We ran a learned potential, on a structure that the potential relaxed and DFT didn't on tetragonal Ta2Nb2In (I4/mmm) and found that its equilibrium volume V0 from ML force field relaxation only (no DFT relaxation) is 18.46 Å³ per atom, its E_f (MLIP energy and geometry, not DFT-relaxed) is -0.039 eV per atom and its machine-learned force field energy above the hull of competing phases (MLFF-optimised geometry, not optimised by DFT) is 20 meV per atom.